DFT results

Within dielectric-dependent PBE0, a-Ta₀.₉Al₀.₁O₂.₀₆N₀.₂₃ on GaN (remark: a learned potential made the glass) is found to have a calculated insulator bandgap Eg of 4.963 eV.

amorphous Ta0.9Si0.1O2.45 on monolayer MoTe2 was studied in dielectric-dependent PBE0 (remark: a learned potential made the glass; this method failed its lab check), where its calculated insulator bandgap Eg equals 5.788 eV.